Simulation summary

When Mg$_2$Zn$_3$S$_2$Se$_3$ [Imm2] (+2% (010) biaxial strain) is calculated with hybrid DFT (HSE06), the theoretical band gap is 2.74 eV.
When a Mg-for-Ga substitution in cuspidine-type Pr$_4$Ga$_2$O$_9$ (at (0.15, 0.19, 0.62) on a 4e lattice site) is calculated with r2SCAN with HSE06 band edges (remark: further charges may be stable), the emission width at 300 K (electron capture at charge 0) is 0.68 eV.
When KBe6IBr12 [R-3] is calculated with r2SCAN+rVV10, the net moment is 0.00 μB per atom.
When K$_2$BaUI$_8$ [P2/m] is calculated with r2SCAN+U, the energy of formation is -1.50 eV per atom.
When Gd$_2$HfS$_5$ [Pnma] is calculated with DFT (r2SCAN), the net moment is 0.00 μB per atom.
We ran DFT (PBE) on FeGe2 [I4/mcm] and found that its spin moment of Fe is 1.43 μB. Measurements on it find an ordered moment of 1 μB (for Fe, 4.2 K, approximate).
We ran DFT (r2SCAN) on Ag$_4$Au$_3$ [C2/m] and found that its mean Bader charge (Ag) is 0.15 e and its mean Bader charge (Au) is -0.19 e.
We ran r2SCAN+rVV10 with HSE06 band edges on a Tm monovacancy in Na$_3$Tm$_2$InSe$_6$ [C2/m] (under the most favorable growth conditions for the defect) (remark: further charges may be stable) and found that its formation energy with Fermi level at valence band top (charge +3) is 0.44 eV, its formation energy with Fermi level at valence band top (charge +2) is 0.74 eV, its formation energy with Fermi level at valence band top (charge +1) is 1.10 eV, its formation energy with Fermi level at valence band top (charge -1) is 3.31 eV, its formation energy with Fermi level at valence band top (charge -2) is 4.08 eV and its formation energy with Fermi level at valence band top (charge -3) is 5.30 eV.